Simulation summary

1. Ca₂FeO₂F₂ in I4/mmm: r2SCAN (remark: another spin order may be lower) net moment per formula unit 3.63 μB
2. CdCN₂ in R3̄m: HSE06 net magnetic moment 0.00 μB per formula unit
3. K2PdBr5 in P4/mcc: r²SCAN+rVV10 net magnetic moment 0.00 μB per formula unit
4. calcite-type AlBO₃: HSE06 net magnetic moment 0.00 μB/formula unit
5. Ti₃Cr₂C₂N₃ in I4mm: r2SCAN (remark: another spin order may be lower) net moment per formula unit 5.10 μB
6. InTaO₂ in P2₁/c: r2SCAN magnetic moment per formula unit 0.00 μB
7. Tc2SBr2Cl4 in C2/m: r²SCAN+rVV10 total magnetic moment 0.00 μB/formula unit
8. Pd₃Pt₄In in I4/mmm: r2SCAN total spin moment 0.76 μB/formula unit
9. Co₆BGe₂ in P6̄2m: vdW-DF-cx (remark: another spin order may be lower) total spin moment 5.12 μB/formula unit
10. Ag₄NiTe₄ in Pca2₁: r²SCAN+rVV10 total magnetic moment 0.00 μB/formula unit
11. KF₂ in I4/mmm: r²SCAN+rVV10 total magnetic moment 0.00 μB per formula unit
12. κ-Zr₉Mo₄O₃: r2SCAN total magnetic moment per formula unit 0.00 μB
13. Sm₂Pd₄Ga₃ in C2/m: r2SCAN (remark: 4f moments left out) magnetic moment per formula unit 0.00 μB
14. LiIrPbH₆ in F4̄3m: r2SCAN total magnetic moment per formula unit 0.00 μB
15. MgNb2RuSe6 in Pm: r²SCAN+rVV10 net magnetic moment 0.00 μB per formula unit
16. LaMn₂Ni₃ in Pmma: r2SCAN net magnetic moment 0.00 μB/formula unit
17. La₃Ni in Pnma: LDA magnetic moment per formula unit 0.00 μB
18. Mo₃WO₈ in Pm3̄m: PBEsol+SOC (remark: doubtful: a missing or small moment may come from starting with too little spin, or none; another spin order may be lower) total spin moment 5.89 μB per formula unit
19. Eu₂YAl₆Ge₆ in P3̄1m: PBEsol (remark: another spin order may be lower) total spin moment 13.88 μB/formula unit
20. Sr₂SnRuO₆ in Fm3̄m: r2SCAN magnetic moment per formula unit 0.00 μB
21. WMn₂AlB₄ in Pmmm: LDA (remark: another spin order may be lower) net magnetic moment 1.78 μB per formula unit
22. Ni3PdSb3 in P-3m1: r²SCAN+rVV10 magnetic moment 0.00 μB/formula unit
23. LaRuRh₂Ge₂ in Cmmm: r2SCAN total magnetic moment 0.00 μB/formula unit
24. orthorhombic PdSi: r2SCAN net magnetic moment 0.00 μB per formula unit
25. Na₃La₃PaS₈ in R3̄m: r²SCAN+rVV10 net magnetic moment 1.00 μB per formula unit
26. MnFe6Al in Cmmm: r2SCAN M_tot 10.11 μB per formula unit
27. Be₂CrF₇ in R3̄m: r²SCAN+U M_tot 0.00 μB per formula unit
28. ThBC in Cmcm: rev-vdW-DF2 net magnetic moment 0.00 μB/formula unit
29. RuNb2Cr2N5 in Imm2: r2SCAN (remark: another spin order may be lower) magnetic moment 4.77 μB per formula unit
30. WReAl in I4mm: r2SCAN total spin moment per formula unit 0.00 μB
31. SrMg₅Ge₃ in P6₃/mmc: r2SCAN M_tot 0.00 μB per formula unit
32. Ni₇Ge₃ in C2/m: r2SCAN net magnetic moment 0.00 μB per formula unit